- half-Heusler PtYSb, free carriers (electrons): r²SCAN with spin–orbit coupling (remark: The undoped crystal's own electrons and holes change the coefficient by 10 μV/K or more up to 10¹⁸ per cm³ at 600 K and up to 10¹⁹ at 900 K, and the second set's often at heavier doping and lower temperature too. Those values, of which some even have their sign reversed, hang on the gap, and on giving electrons and holes the same relaxation time. HSE06 gives these bands a gap of 0.58 eV) peak thermoelectric power factor per relaxation time at 300 K for a thermopower magnitude of 100 μV/K or more 22 ×10¹⁰ W/(m K² s)
- Zn3MgSe4 in No. 215: r²SCAN average linear thermal expansion coefficient at 1000 K 8.2 ppm/K, average linear thermal expansion coefficient at 1300 K 8.2 ppm/K
- VNb2Te2Se4 in No. 156: r²SCAN+rVV10 logarithmic volume derivative of the magnetic moment 0.76, B 30.1 GPa
- Al2Au2SeS3 in No. 1: rev-vdW-DF2 (remark: doubtful: it includes the strain energy of another functional's geometry) enthalpy of mixing ΔH_mix from the P2/c end members AuAlS2 and AuAlSe2 7.746 meV per atom
- GaAs(100)/AlAs(100), fit 2: r²SCAN+rVV10 with dielectric-dependent hybrid r²SCAN band edges band offset VBM(GaAs) − VBM(AlAs) 0.65 eV [expt.: the interface of AlAs with GaAs: valence band offset = 0.45 eV (in size, p-p heterojunction, charge transport analysis)]
- Cu3CaSe3 in No. 148: r²SCAN mean Bader charge on calcium atoms 1.47 e, mean Bader charge on copper atoms 0.42 e, mean Bader charge on selenium atoms -0.91 e
- Zn3HgSe2Te2 in No. 160: CAM-B3LYP+SOC calculated energy band gap 2.42 eV
- Ca2NBr in No. 166: r²SCAN high-frequency dielectric constant ε∞ 4.56, ionic dielectric constant 7.97, refractive index (RI) 2.13, double refraction 0.033, reflectance R (hν < Eg) 0.131, electronic contribution to the polarizability 10.5 Å³ per formula unit
- GaAlTe3 in Cc: r²SCAN+rVV10 calculated spin-orbit-corrected direct band-gap energy 1.29 eV
- C85B15 glass (density 3.274 g/cm³): r²SCAN+rVV10 (remark: a learned potential made the glass; the glass is under strong stress; this method failed its lab check; its conductivities tend to be low) Allen-Feldman thermal conductivity at 600 K 3.77 W/m·K
- NaCuSO4F in No. 15: r²SCAN electron DOS mass mde 21 m_0, effective conduction band density of states (300 K) 2.5e+21 cm^-3, energy distance to the next-lowest conduction band with the same spin orientation 3.47 eV, hole eff. mass 16 m_0, hole DOS effective mass 21 m_0, NV (300 K) 2.4e+21 cm^-3
- Ti2ZrPb3O9 in No. 8, N_O center, site 4b at 0.2 0.25 -0.03, in the growth that favours it most: r²SCAN with HSE06 band edges formation energy at the VBM for charge state +3 1.20 eV, formation energy at the VBM for charge state +2 1.59 eV, formation energy at the VBM for charge state +1 2.85 eV, formation energy at the VBM for charge state 0 3.48 eV, formation energy at the VBM for charge state -1 4.21 eV